Computed values

Crystal; Symmetry; System; measured; Theory; Remark; Result
SrAg₂F₈; I422; hole transport; -; r2SCAN+SOC; -; "Seebeck coefficient at 300 K (doping 1e+18 per cm³) 687 μV/K; Seebeck coefficient at 300 K (doping 1e+19 per cm³) 489 μV/K; Seebeck coefficient at 300 K (doping 1e+20 per cm³) 297 μV/K; Seebeck coefficient at 300 K (doping 1e+21 per cm³) 147 μV/K"
NiPdGe; P6₃/mmc; -; NiPdGe (PbFCl type, P4/nmm): density = 9.74 g/cm³ (X-ray density, X-ray diffraction); GGA-PBEsol; -; "density 10.12 g/cm³; energy above competing phases 115 meV/atom; states at Fermi level 0.62 per eV per atom"
Sr₇ZrN₆; Pbcn; -; -; AMSET (on r2SCAN's bands); -; "mobility of electrons in the photodiode 56.8 cm²/(V s); mobility of holes in the photodiode 1.0 cm²/(V s)"
In3GaP3As; Amm2; -; -; evGW0@r2SCAN; -; calculated band gap 0.99 eV
LaBi₅O₉; Cm; -; -; HSE; -; "electronic permittivity 5.66; refractive index 2.38; birefringence 0.069; reflectance below the gap 0.167; electronic polarisability 35.8 Å³ per formula unit"
NaReF₈; P4/nmm; -; -; HSE; -; calculated band gap 3.56 eV
CaRh₃Sn₂; P6/mmm; -; -; HSE; doubtful; density of states within about 0.2 eV of the Fermi level 0.357 states/eV per atom
RhZn₂Ga; P4/mmm; on the lattice of RhCu2Ga; -; WC; -; "density of states within about 0.2 eV of the Fermi level 0.359 states/eV per atom; mean Fermi velocity 8.092 10⁵ m/s"
Ti₄CrC₂N₃; I4mm; -; -; GGA-PBEsol; not the ground state; net magnetic moment 0.08 μB per atom
ScMnFe; Imma; -; -; r²SCAN; -; states at the Fermi level 1.05 per eV per atom
Fe₂Ni₆Pt; C2/m; -; -; r²SCAN; -; "magnetisation 1.22 T; spin polarisation at Fermi level -66 %"
Pd₄PtCu; P2/m; -; -; r²SCAN; -; "electrons per atom (filled shells, Pd 4d) 9.3; band centre from the Fermi level (filled shells, Pd 4d) -2.65 eV; electrons per atom (filled shells, Pt 5d) 9.0; band centre from the Fermi level (filled shells, Pt 5d) -3.12 eV; electrons per atom (filled shells, Cu 3d) 9.8; band centre from the Fermi level (filled shells, Cu 3d) -1.99 eV"